First-principles data

DFT-r2SCAN run on orthorhombic Al2Pd8Mg (space group Immm, no. 71) finished: mean Bader basin volume (Mg) = 5.3 Å³, mean Bader basin volume (Pd) = 18.5 Å³, mean Bader basin volume (Al) = 6.1 Å³
r²SCAN+U run on monoclinic cobalt nickel pyrophosphate (NiCoP2O7) (space group C2, no. 5) finished: mean Bader basin volume (Ni) = 9.4 Å³, mean Bader basin volume (Co) = 10.0 Å³, mean Bader basin volume (P) = 2.6 Å³, mean Bader basin volume (O) = 13.3 Å³
DFT-r2SCAN run on tetragonal SnIn8La2 (space group P4/mmm, no. 123) finished: mean Bader basin volume (La) = 23.9 Å³, mean Bader basin volume (In) = 28.6 Å³, mean Bader basin volume (Sn) = 32.4 Å³
r²SCAN+rVV10 run on K2NaGaBr4 (space group P2/m) finished: mean Bader basin volume (K) = 21.4 Å³, mean Bader basin volume (Na) = 10.2 Å³, mean Bader basin volume (Ga) = 24.4 Å³, mean Bader basin volume (Br) = 43.5 Å³